{"compound": "NaRuF6", "space_group": "No. 148", "method": "hybrid DFT (HSE06)", "remark": "doubtful: it relaxed to a cell whose proportions differ from the given one's by over 8%", "volume of the unit cell (hexagonal axes, Z = 3) [Å³]": 418.1}
{"compound": "Sr2InSi", "space_group": "No. 38", "method": "HSEsol", "volume of the unit cell (Z = 2) [Å³]": 249.1}
{"compound": "Al(OH)F2·H2O", "space_group": "C2/m", "method": "r²SCAN+rVV10", "volume of the unit cell [Å³]": 255.0, "number of formula units Z": 4, "volume per atom [Å³]": 7.970}
{"compound": "WC-type niobium(III) nitride", "space_group": "No. 187", "method": "revTPSS", "volume of the unit cell [Å³]": 22.09, "number of formula units Z": 1}
{"compound": "marcasite-type sodium hyperoxide", "method": "DFT (PBEsol)", "volume of the unit cell (Z = 2) [Å³]": 73.77, "volume per atom [Å³]": 12.30}
{"compound": "GaBP2", "space_group": "No. 160", "method": "DFT-LDA", "volume of the unit cell (hexagonal axes, 12 atoms) [Å³]": 186.6}
{"compound": "Ag2CuAl2", "space_group": "Imm2", "method": "DFT (PBEsol)", "volume of the unit cell [Å³]": 151.2, "number of atoms in the cell": 10}
{"compound": "Ti6Cd2Cu", "space_group": "No. 69", "method": "DFT (PBEsol)", "volume of the unit cell [Å³]": 599.4, "number of formula units Z": 4, "volume per atom [Å³]": 16.65}
{"compound": "Ta2NiAl3", "space_group": "P63/mmc", "method": "DFT (r2SCAN)", "volume of the unit cell [Å³]": 175.0, "number of atoms in the cell": 12}
{"compound": "aluminum(III) oxide", "space_group": "No. 152", "method": "MACE-MPA-0 (machine-learned potential)", "volume of the unit cell [Å³]": 188.9, "number of atoms in the cell": 15}
{"compound": "AlGa5N5As", "space_group": "No. 156", "method": "r²SCAN+rVV10", "volume of the unit cell (Z = 1) [Å³]": 153.7}
{"compound": "Fe2Co3", "space_group": "No. 139", "method": "DFT (PBE)", "volume of the unit cell (10 atoms) [Å³]": 113.6}
{"compound": "YScInN3", "space_group": "No. 12", "method": "DFT (PBEsol)", "volume of the unit cell [Å³]": 305.4, "number of formula units Z": 4}
{"compound": "PdNi2InSb", "space_group": "No. 156", "method": "PET-OMat-S (machine-learned potential)", "volume of the unit cell [Å³]": 84.29, "number of atoms in the cell": 5}
{"compound": "InGaAs2", "space_group": "No. 166", "method": "DFT (PBEsol)", "volume of the unit cell (hexagonal axes) [Å³]": 247.2, "number of formula units Z": 3, "volume per atom [Å³]": 20.60}
{"compound": "Ga3AlPN3", "space_group": "No. 6", "method": "DFT (r2SCAN)", "volume of the unit cell [Å³]": 104.6, "number of formula units Z": 1}